First-principles data

Formula; Space group; Theory; Result; lab value
Ti3In2N2; No. 164; r2SCAN; "density 6.70 g/cm3; decomposition energy (negative if stable) 140 meV atom⁻¹; atomization energy per atom 5.18 eV atom⁻¹; electronic density of states at the Fermi level N(EF) 0.67 per eV per atom"; -
Sr2NiWO6 (strontium nickel tungstate); No. 3; r2SCAN+U; "density 5.80 g/cm3; decomposition energy (negative if stable) 266 meV atom⁻¹"; Sr2NiWO6 (tetragonal double perovskite, I4/m): density 6.97 g/cm³ (powder, nanostructure, 292 K, X-ray density, nanocrystalline, 49 nm crystallites, XRD Rietveld refinement)
LiOH·H2O; No. 12; r2SCAN+rVV10; "density 1.59 g/cm3; decomposition energy (negative if stable) -23 meV atom⁻¹; atomization energy per atom 3.78 eV atom⁻¹"; density 1.5 g/cm³
LuRu; Pm-3m; r2SCAN; "density 12.53 g/cm3; atomization energy per atom 5.72 eV atom⁻¹; electronic density of states at the Fermi level N(EF) 0.806 per eV per atom"; -
Th3Mg2C; No. 213; PBEsol; "density 8.70 g/cm3; electronic density of states at the Fermi level N(EF) 0.88 per eV per atom"; -
KSb2O3I; R3m; r2SCAN+rVV10; "density 4.43 g/cm3; decomposition energy (negative if stable) 40 meV atom⁻¹; atomization energy per atom 3.84 eV atom⁻¹"; -
NdOs2Si2; No. 139; r2SCAN; "density 11.10 g/cm3; decomposition energy (negative if stable) -102 meV atom⁻¹; electronic density of states at the Fermi level N(EF) 0.47 per eV per atom"; -
BaSrCo2O5; P4/mmm; r2SCAN+U; density 5.92 g/cm3; -
KBa3; No. 225; PBEsol; "density 3.050 g/cm3; mean nearest-neighbor separation 4.304 Å; cell length a 9.940 Å; average distance from K to its 8 nearest neighbors 4.304 Å; average distance from Ba to its 8 nearest neighbors 4.304 Å"; -
Mn3As2; No. 164; r2SCAN; "density 5.62 g/cm3; atomization energy per atom 3.49 eV atom⁻¹"; -
elpasolite Rb2NaBiF6; -; r2SCAN; "density 4.73 g/cm3; decomposition energy (negative if stable) 16 meV atom⁻¹; atomization energy per atom 3.85 eV atom⁻¹"; -
TaCoSi; Pnma; PBE; "density 11.14 g/cm3; decomposition energy (negative if stable) -122 meV atom⁻¹; atomization energy per atom 6.63 eV atom⁻¹; electronic density of states at the Fermi level N(EF) 0.24 per eV per atom"; -